{"compound": "GdK4Np3O12", "space_group": "C2/m", "method": "r2SCAN+U", "depth of the opposite-spin VBM below the overall VBM [eV]": 1.05, "energy separation between the spin-up and spin-down conduction band minima [eV]": 0.06}